Calculated properties

Cu2BeSiTe4 in I-42m, #121 was studied in the study of doping limits (r²SCAN, against HSE06's band edges), where its n-type Fermi-level limit below EC equals 0.695 eV and its p-type pinning energy relative to the VBM equals -0.25 eV.